C8H13ClN2O4Pd (space group P2_1/m) by r²SCAN+rVV10 -> electron effective mass along [010] 12 mₑ
S (space group Fddd) by r²SCAN+rVV10 -> effective electron mass in the a direction 0.62 mₑ, c-axis electron effective mass 1.1 mₑ, electron effective mass along [010] 2.1 mₑ
Mg3SnTe4 (space group P2/c) by r²SCAN+rVV10 -> electron mass 3° off the [10−1] direction 0.18 mₑ, electron effective mass along [010] 0.38 mₑ, electron mass 3° off the [101] direction 0.43 mₑ
Na2BaU2O7 (space group I4/mmm) by r²SCAN+U -> electron effective mass in the ab plane 3.4 mₑ
Tl4Ru2OCl10 (space group I4/mmm) by r²SCAN+rVV10 -> electron effective mass in the ab plane 16 mₑ, c-axis electron effective mass 17 mₑ
ZnSO4 (space group Cmcm) by DFT-r2SCAN -> effective electron mass in the a direction 0.39 mₑ, electron effective mass along [010] 0.45 mₑ, c-axis electron effective mass 0.50 mₑ
CuCoCrO4 (space group P4_122) by r²SCAN+U -> electron effective mass in the ab plane 6.5 mₑ, c-axis electron effective mass 2.8 mₑ
Cs2AgH3 (space group C2/c) by DFT-r2SCAN -> electron effective mass along [010] 0.57 mₑ, electron effective mass me* at 13° from a 0.61 mₑ, electron effective mass at 13° from c* 0.97 mₑ